Computed values

r2SCAN predicts that Sc2Co3Cu4 (space group Fmmm) has a ρ_calc of 7.24 g cm⁻³. r2SCAN predicts that intermetallic MgCu4Ag (space group F-43m) has an ε_2^inter(3 eV) of 8.2 and an ε_2^inter(5 eV) of 3.1. revPBE+D3 gives KCN (space group Pmmn) an atomic volume of 23 Å³ per atom. r2SCAN predicts that intermetallic La2Ni2Sn (space group C2/c) has an EFG V_zz (La) of 9.30 ×10²¹ V/m², an EFG asymmetry parameter η at the La site of 0.62, a magnitude of e²qQ/h at the La site of 46.3 MHz, a highest-frequency La NQR line of 9.53 MHz, an EFG V_zz (Ni) of 7.52 ×10²¹ V/m² and an EFG asymmetry parameter η at the Ni site of 0.45. r2SCAN gives intermetallic U2IrZn3 (space group R-3m) a heat of formation of -0.3 eV per atom. Boltzmann equation in PET-OMat, on a structure that the potential relaxed and DFT didn't predicts that magnesium nickel oxide (Mg4NiO5) (space group Immm) (temperature: 300) has a relative weight of the Wigner coherence term in κ_lat at 300 K (BTE with an ML interatomic potential) of 3.45 %, a 4-phonon scattering normalised by total scattering for heat-transporting modes at 300 K (phonon Boltzmann equation, MLFF) of 7.0 %, a κ-weighted median phonon MFP (MLIP, BTE, 300 K) of 59.1 nm, a 300 K lattice thermal conductivity (LTC) along a from the Peierls–Boltzmann equation using a machine-learned potential of 28.57 W/(m K), a κ_ph,b (300 K, MLIP + BTE) of 21.39 W/(m K) and a c-axis phonon thermal conductivity κ_ph at T = 300 K (Boltzmann transport equation, MLFF) of 20.12 W/(m K). r2SCAN+rVV10 gives C13H12BrCl2NO5 (space group P-1) an EFG V_zz (N) of -6.83 ×10²¹ V/m², an EFG asymmetry parameter η at the N site of 0.03, a magnitude of e²qQ/h at the N site of 3.38 MHz, a highest-frequency N NQR line of 2.56 MHz, an EFG V_zz (Br) of 81.6 ×10²¹ V/m² and an EFG asymmetry parameter η at the Br site of 0.11. r2SCAN gives yttrium scandium sulfide (Y3Sc2S7) (space group C2/m) an atomic volume of 21 Å³ per atom. rigid-ion Morse (force field) gives Ba2SrZr3O9 (space group Pmm2) (remark: doubtful) a bulk elastic modulus of 181 GPa. r2SCAN+rVV10 predicts that a lead-on-indium substitution (next to 1 As and 3 P) in Ga4In2PAs5 (space group P3m1) (x_Pb = 12.5%) (remark: doubtful: the moment doesn't fit the electron count, so bands are partly filled on this k-mesh) has a M_tot per cell of 0.556 μB and a largest on-site spin moment of 0.079 μB. HSE06 predicts that intermetallic VAu2 (space group Cmcm) ((010) in-plane biaxial strain of +2.4%) (remark: doubtful) has an energy relative to the unstrained structure of 12.91 meV/atom and an average of the two in-plane principal stresses (tension taken as positive) of 4.882 GPa. r2SCAN gives AlCu2BS4 (space group I-4) ((001) in-plane biaxial strain of +0.8%) a lowest Γ-point phonon frequency excluding acoustic modes (imaginary reported as negative) of 88.65 cm^-1. r2SCAN gives HfSiS (space group P4/nmm) a bulk elastic modulus of 140 GPa. r2SCAN gives LaBaBS4 (space group P2_1/m) a mean Bader effective charge Q_B of Ba of 1.53 e, a mean Bader effective charge Q_B of La of 1.93 e, a mean Bader effective charge Q_B of B of 1.58 e and a mean Bader effective charge Q_B of S of -1.26 e. r2SCAN predicts that intermetallic Cr2FeIr (space group Immm) has a volume-normalized absorption cross section of a small nanosphere in water (400–700 nm) of 9.2 μm²/μm³ and a volume-normalized absorption cross section of a small nanosphere in water (700–1350 nm) of 3.5 μm²/μm³. HSE06 predicts that interstitial silver in non-crystalline O0.6Ga0.4 (remark: this method missed its lab check; a learned potential made the glass; only 3 of 6 sites gave a value) has a SD of vertical charge transition level from E_VBM across defect sites (q: -1 → 0) of 0.88 eV. r2SCAN gives scandium copper beryllium phosphide (ScCuBeP2) (space group P3m1) a ρ × λ (worst axis) of 195 ×10⁻¹⁶ Ω m². r2SCAN predicts that Sc3PtCu2 (space group P-3m1) has a CIELAB lightness L* of 69, a CIELAB a* of 8, a b* value of 18 and a CIE 1976 a,b chroma of 20. rev-vdW-DF2 predicts that La2GeBr2 (space group P-3m1) (remark: doubtful) has a hole effective mass m_h* harmonically averaged over directions of 0.889 m₀. r2SCAN+rVV10 predicts that Al4CdAs4Se (space group R3m) has a heat of formation of -0.6 eV per atom. r2SCAN+rVV10 predicts that CrSeS (space group P6_3mc) (evaluated at temperature T = 300 K) has an intragrain lattice thermal conductivity along a for a grain size of 100 nm of 21 W/(m K), an intragrain lattice thermal conductivity along b for a grain size of 100 nm of 21 W/(m K) and a κ_L ∥ c (within one 100 nm grain) of 0.98 W/(m K). HSE06 predicts that Gd on Ag's site in BaAg2S2 (space group P-3m1) (remark: further charges may be stable; 4f levels left out) has a (2+/+) thermodynamic transition level above the valence band edge of 1.91 eV, a (2+/+) thermodynamic transition level below the conduction band edge of 0.05 eV, a (+/0) thermodynamic transition level above the valence band edge of 1.95 eV and a (+/0) thermodynamic transition level below the conduction band edge of 0.01 eV. r2SCAN gives PtSc6P2Se3 (space group C2/m) a ⟨V_Bader⟩(Sc) of 10.9 Å³, a ⟨V_Bader⟩(Pt) of 30.9 Å³, a ⟨V_Bader⟩(P) of 27.6 Å³ and a ⟨V_Bader⟩(Se) of 29.2 Å³. r2SCAN gives K2NHS2O6 (space group C2/c) an effective mass of holes at 2° to the c-axis of 11 m₀, a hole effective mass at 2 degrees from the direction perpendicular to the bc plane of 16 m₀ and a m_h* along b of 46 m₀. r2SCAN+rVV10 predicts that non-crystalline Zn0.54Ge0.26W0.2O1.66 (remark: a learned potential made the glass) has a mean Born effective charge of germanium of 3.36 e, a mean Born effective charge of oxygen of -1.86 e, a mean Born effective charge of tungsten of 4.93 e and a mean Born effective charge of zinc of 2.23 e. r2SCAN+rVV10 predicts that 3R-niobium diselenide has an interlayer sliding barrier of 1.56 meV Å⁻² and an interlayer slip barrier (harder-to-shear interface if there are two) of 1.56 meV Å⁻². r2SCAN gives intermetallic BaCa2Al9 (space group R-3m) a bulk elastic modulus of 60 GPa. HSE06 gives Y2TiZnAs2O2 (space group P-4m2) a theoretical band gap E_g of 0.0 eV. r2SCAN predicts that Pd5AgSb (space group P4/mmm) has a shear elastic modulus of 40.8 GPa, a Young's modulus of 112 GPa, a Poisson's ratio σ of 0.37, a ρ_calc of 10.6 g cm⁻³, a bulk modulus of elasticity of 145 GPa and a universal anisotropy index (5G_V/G_R + K_V/K_R − 6) of 1.1. r2SCAN gives sodium cadmium zinc phosphide (NaCd2Zn2P3) (space group R-3m) an average on-site force constant of Na of 29 N/m, an average on-site force constant of Cd of 74 N/m, an average on-site force constant of Zn of 100 N/m and an average on-site force constant of P of 127 N/m. r2SCAN predicts that intermetallic CaMg2Ni (space group Cmcm) has a CIELAB lightness L* of 85, a CIELAB a* of 0.00, a b* value of -2 and a CIE 1976 a,b chroma of 2. r2SCAN predicts that neptunium iridium boride (NpIr3B2) (space group P6/mmm) has a theoretical band gap including spin-orbit coupling of 0.00 eV.